Simulation summary

| formula | symmetry | system | theory | largest lasting moment of a d shell in the paramagnet [μB] | largest instantaneous moment of a d shell [μB] | mass enhancement of the quasiparticles |
|---|---|---|---|---|---|---|
| NiCuIr | Imma, orthorhombic | at a pressure of 4.5 GPa | PBEsol+DMFT | 0.188 | 1.019 | 1.275 |